Crystal & Symmetry & Method & Atomic volume [Å³/atom] \\
\hline
tetragonal RhMo & No. 123 & MACE-MPA-0 (machine-learned potential) & 14.8 \\
Ac2TeSe & R-3m & r2SCAN+rVV10 & 34.1 \\